Simulation summary

When Ru₅CoAl₆ (P4/mmm, No. 123) is calculated with r²SCAN, the phonon contribution to the basal-plane electrical resistivity at room temperature is 8.173 μΩ-cm, the c-axis resistivity due to electron-phonon scattering at room temperature is 15.13 μΩ-cm, the total EPC strength λ is 0.341 and the electronic mean free path ℓ at room temperature is 8.622 nm.